formula; space group; functional; electronic part of the relative permittivity after widening the bandgap to that of HSE06; static dielectric constant with the band gap corrected to the HSE06 value
chalcopyrite copper aluminum disulfide; I-42d, no. 122; PBEsol, with the gap widened to HSE06's; 5.6; 7.5